Calculated properties

* Au$_{3}$Sn$_{2}$In [No. 187]: PET-OMat-S (machine-learned potential) volume of the unit cell 142.5 Å³, number of atoms in the cell 6
* KLuZrO$_{4}$ [No. 113]: r²SCAN volume of the unit cell (Z = 4) 416.9 Å³, volume per atom 14.89 Å³